Calculated properties

Q: What does r²SCAN give for Ru2InSi (P4/mmm)?
A: The nearest neighbours (Ru–Si) is 2.52 Å and the nearest neighbours (Ru–In) is 2.81 Å.

Q: What does r²SCAN give for orthorhombic PtPdNi14 (No. 38)?
A: The nearest neighbours (Ni–Ni) is 2.44 Å, the nearest neighbours (Ni–Pt) is 2.50 Å and the nearest neighbours (Ni–Pd) is 2.51 Å.

Task: estimate the r2SCAN+rVV10 result for tetragonal PbBa3Br4F4 (No. 99).
Answer: nearest neighbours (Pb–F) 2.59 Å, nearest neighbours (Ba–F) 2.63 Å, nearest neighbours (Pb–Br) 3.25 Å, nearest neighbours (Br–F) 3.28 Å and nearest neighbours (Ba–Br) 3.35 Å

Q: What does r²SCAN give for AgCu2TiS4 (I-42m)?
A: The nearest neighbours (Ti–S) is 2.28 Å, the nearest neighbours (Cu–S) is 2.29 Å and the nearest neighbours (Ag–S) is 2.51 Å.

Task: estimate the r²SCAN result for Mn3Pt12In (P4/mmm).
Answer: nearest neighbours (Mn–Pt) 2.75 Å, nearest neighbours (Pt–Pt) 2.76 Å and nearest neighbours (Pt–In) 2.78 Å

Q: What does r²SCAN give for monoclinic Ga2Pt4Ni3 (No. 12)?
A: The nearest neighbours (Ni–Ga) is 2.50 Å, the nearest neighbours (Pt–Ga) is 2.59 Å and the nearest neighbours (Ni–Pt) is 2.61 Å.

Task: estimate the r²SCAN result for monoclinic Au2MgF8 (No. 14).
Answer: nearest neighbours (Au–F) 1.90 Å and nearest neighbours (Mg–F) 1.98 Å

Q: What does r²SCAN give for tetragonal Ag4Y5La (No. 123)?
A: The nearest neighbours (Y–Ag) is 3.12 Å and the nearest neighbours (La–La) is 3.62 Å.